Computed values

According to r2SCAN + spin-orbit coupling, In$_2$Cd$_3$S$_6$ (R3) has a spin splitting of the valence band of 14 meV and a magnitude of the conduction-band spin splitting of 0.00 meV.
According to r2SCAN + spin-orbit coupling, C$_8$H$_{12}$Cl$_3$N$_5$Os (C2/c) has a spin splitting of the valence band of 0.00 meV, a k-linear spin-splitting coefficient of the valence band of 0.00 eV Å, a magnitude of the conduction-band spin splitting of 0.00 meV and a coefficient α of the linear-in-k spin splitting in the conduction band of 0.00 eV Å.